{"formula": "silicon", "case": "Ge–B complex (Ge_Si–B_Si)", "xc": "HSE06", "magnetic moment (q = -1) [Bohr magnetons]": 0}
{"formula": "Nb2Zr2Se7Te", "sg": "Pm", "xc": "rev-vdW-DF2", "average volume per atom [Å³ per atom]": 23.7}
{"formula": "LiGa(BO3)(OH)·H2O", "sg": "Cc", "xc": "r2SCAN+rVV10", "electron occupation of the 2p subshell per boron atom": 1.0, "VBM-referenced center of mass of the occupied B 2p partial DOS [eV]": -3.73, "electron occupation of the 2p subshell per oxygen atom": 5.0, "VBM-referenced center of mass of the occupied O 2p partial DOS [eV]": -2.29}
{"formula": "Y4Se2S", "sg": "R-3m", "xc": "r2SCAN+rVV10", "ε″ (interband, 3 eV)": 3.6, "ε″ (interband, 5 eV)": 5.7}